First-principles data

At the OFR2 level, WTa₂N₃ (P6̄2c) shows a volume of the conventional unit cell of 134.3 Å³ and a number of atoms in the cell of 12. According to revTPSS, Al₂Ir (Fm3̄m) has a volume of the conventional unit cell (Z = 4) of 199.8 Å³. According to r2SCAN+U, Ni₃CsF₁₂ (P1̄) has a volume of the conventional unit cell of 221.3 Å³ and a number of formula units Z of 1. At the DFT (r2SCAN) level, ZnCa₅O₆ (C2/m) shows a volume of the conventional unit cell (24 atoms) of 313.7 Å³.